First-principles data

crystal  space group  method  result  experiment
Hf3Zr2Si4  P21/c  r²SCAN  states at Fermi level with spin-orbit coupling 0.49 per eV per atom; cohesive energy with spin-orbit coupling 6.23 eV/atom  -
rock-salt HfN  Fm-3m  r²SCAN  states at Fermi level with spin-orbit coupling 0.29 per eV per atom; cohesive energy with spin-orbit coupling 7.28 eV/atom  cohesive energy = 371 kcal/mol
PtCuZn3  C2/c  r²SCAN  states at Fermi level with spin-orbit coupling 0.29 per eV per atom; cohesive energy with spin-orbit coupling 3.01 eV/atom  -
Mn2Co2IrPtAl2  P-4m2  r²SCAN  states at Fermi level with spin-orbit coupling 0.30 per eV per atom; cohesive energy with spin-orbit coupling 4.95 eV/atom  -
Ta3AlB4  Pmmm  r²SCAN  states at Fermi level with spin-orbit coupling 0.43 per eV per atom; cohesive energy with spin-orbit coupling 7.00 eV/atom  -
Co4Ir5  Immm  r²SCAN  states at Fermi level with spin-orbit coupling 1.07 per eV per atom; cohesive energy with spin-orbit coupling 5.55 eV/atom  -
CaPt2AlGe  P4/nmm  r²SCAN  states at Fermi level with spin-orbit coupling 0.56 per eV per atom  -
RbOsIrP2  I-4m2  r²SCAN  states at Fermi level with spin-orbit coupling 0.25 per eV per atom; cohesive energy with spin-orbit coupling 4.97 eV/atom  -
Pd2ZnBi  P4/mmm  r²SCAN  states at Fermi level with spin-orbit coupling 0.38 per eV per atom  -
ScPt4Zn3  I4/mmm  r²SCAN  states at Fermi level with spin-orbit coupling 0.25 per eV per atom; cohesive energy with spin-orbit coupling 4.45 eV/atom  -
Hg3Ga4I4  C2/m  r²SCAN+rVV10  states at Fermi level with spin-orbit coupling 0.03 per eV per atom  -
Ti5Te6Se2  C2/m  r²SCAN+rVV10  states at Fermi level with spin-orbit coupling 0.37 per eV per atom  -
La2Pt3AuAl4  P-4m2  r²SCAN  states at Fermi level with spin-orbit coupling 0.63 per eV per atom  -
Sc4PdAu2Zn  R-3m  r²SCAN  states at Fermi level with spin-orbit coupling 0.57 per eV per atom  -
Mo2Ir5Pt  Amm2  r²SCAN  states at Fermi level with spin-orbit coupling 0.71 per eV per atom  -
Sc2SnS  R-3m  r²SCAN  states at Fermi level with spin-orbit coupling 0.60 per eV per atom  -
Ni2PdPt  Pmmm  r²SCAN  states at Fermi level with spin-orbit coupling 1.21 per eV per atom  -
ScPtSi  Pnma  r²SCAN  states at Fermi level with spin-orbit coupling 0.36 per eV per atom; cohesive energy with spin-orbit coupling 5.87 eV/atom  -
Sc4MgIr2  R-3m  r²SCAN  states at Fermi level with spin-orbit coupling 0.77 per eV per atom; cohesive energy with spin-orbit coupling 5.07 eV/atom  -
PbCuOsO5  C2/c  r²SCAN  states at Fermi level with spin-orbit coupling 0.16 per eV per atom  -
Zr3RhPt2Zn3  P-62m  r²SCAN  states at Fermi level with spin-orbit coupling 0.60 per eV per atom; cohesive energy with spin-orbit coupling 4.90 eV/atom  -
LiSrMgAu2  I-4m2  r²SCAN  states at Fermi level with spin-orbit coupling 0.38 per eV per atom  -
Y2FeIrAl4  Amm2  r²SCAN  states at Fermi level with spin-orbit coupling 0.60 per eV per atom; cohesive energy with spin-orbit coupling 4.81 eV/atom  -
BaSrLa2Ir  P4/mmm  r²SCAN  states at Fermi level with spin-orbit coupling 0.82 per eV per atom  -
VMoIrSi  F-43m  r²SCAN  states at Fermi level with spin-orbit coupling 0.24 per eV per atom  -
MgPdSn  P-62m  r²SCAN  states at Fermi level with spin-orbit coupling 0.28 per eV per atom  -
Mg4Au2In5  P2/m  r²SCAN  states at Fermi level with spin-orbit coupling 0.31 per eV per atom  -
In4Sn  C2/m  r²SCAN  states at Fermi level with spin-orbit coupling 0.44 per eV per atom  -
BaNi4Sn12  Im-3  r²SCAN  states at Fermi level with spin-orbit coupling 0.46 per eV per atom  -
La3Ir4P4  Immm  r²SCAN  states at Fermi level with spin-orbit coupling 0.31 per eV per atom; cohesive energy with spin-orbit coupling 5.83 eV/atom  -
YAuAl3  Pnma  r²SCAN  states at Fermi level with spin-orbit coupling 0.28 per eV per atom  -
V12IrPt3  Pmmm  r²SCAN  states at Fermi level with spin-orbit coupling 1.07 per eV per atom; cohesive energy with spin-orbit coupling 5.36 eV/atom  -